Computed values

bulk Janus 3R-MoSeS
functional: r2SCAN and r2SCAN+rVV10
refractive indices for light polarised (across c): 3.949
refractive indices for light polarised (along c): 2.547

MgMn5O9F [P1]
functional: r2SCAN+U
elastic constant (C11): 275 GPa
elastic constant (C12): 31.7 GPa
elastic constant (C13): 57.2 GPa
elastic constant (C22): 94.8 GPa
elastic constant (C23): 31.6 GPa
elastic constant (C33): 184 GPa